Computed values

Compound & Space group & Theory & Mean E_vac for a set of vacancies [eV] \\
\hline
B20 iron germanide & #198 & DFT (r2SCAN) & 0.73 \\
Co3 Ga1 Nb2 & #194 & DFT (r2SCAN) & 2.30 \\
Al6 Fe2 Sc1 Zr3 & #160 & DFT (r2SCAN) & 2.08 \\
Mn3Au11 & C2/m & DFT (r2SCAN) & 0.67 \\